{"compound": "cubic MgO(100) on a tetragonal AlInP2(001) [zincblende (100)] substrate, lattice match 3", "method": "r²SCAN+rVV10", "work of interfacial separation [J m⁻²]": 0.701, "minimum atom–atom distance between film and substrate [Å]": 2.26, "interfacial dipole [eV]": -1.24}
{"compound": "orthorhombic Rb2Se3(110) on an orthorhombic La3TaO7(110) substrate", "method": "r²SCAN+rVV10", "work of interfacial separation [J m⁻²]": 0.645, "minimum atom–atom distance between film and substrate [Å]": 2.68, "interfacial dipole [eV]": -0.484}
{"compound": "tetragonal BaCu2O2(101) on a hexagonal BN(0001) substrate", "method": "r²SCAN+rVV10", "work of interfacial separation [J m⁻²]": 0.315, "minimum atom–atom distance between film and substrate [Å]": 3.19, "interfacial dipole [eV]": -0.0280}
{"compound": "cubic Li2O(111) on a hexagonal LiO(0001) substrate", "method": "r²SCAN+rVV10", "work of interfacial separation [J m⁻²]": 1.11, "minimum atom–atom distance between film and substrate [Å]": 1.86, "interfacial dipole [eV]": 0.864}
{"compound": "trigonal Nd2O2Se(0001) on a rhombohedral CuAlO2(01-12) substrate", "method": "r²SCAN+rVV10", "work of interfacial separation [J m⁻²]": 1.00, "minimum atom–atom distance between film and substrate [Å]": 1.82, "interfacial dipole [eV]": -0.97}
{"compound": "cubic NaBr(100) on a trigonal Ge2As2Te5(0001) substrate", "method": "r²SCAN+rVV10", "work of interfacial separation [J m⁻²]": 0.208, "minimum atom–atom distance between film and substrate [Å]": 3.54, "interfacial dipole [eV]": -0.00283}
{"compound": "rhombohedral NaTmS2(0001) on a cubic CaF2(111) substrate", "method": "r²SCAN+rVV10", "work of interfacial separation [J m⁻²]": 0.46, "minimum atom–atom distance between film and substrate [Å]": 2.38, "interfacial dipole [eV]": -0.98}
{"compound": "P3121 Te(10-10) on P42/mnm FeF2(101)", "method": "r²SCAN+rVV10", "work of interfacial separation [J m⁻²]": 0.474, "minimum atom–atom distance between film and substrate [Å]": 2.80, "interfacial dipole [eV]": -0.179}